crystal	symmetry	theory	energy above the ground-state hull [meV atom⁻¹]	E_coh [eV/atom]	DOS at the Fermi level [per eV per atom]	unrenormalised electronic heat capacity coefficient [mJ/(mol K²)]	ρ [g/cm3]	SOC-corrected formation energy [eV/atom]
Sr2AuGa7	No. 115	r2SCAN	20	3.20	0.24	5.6	6.82	-0.520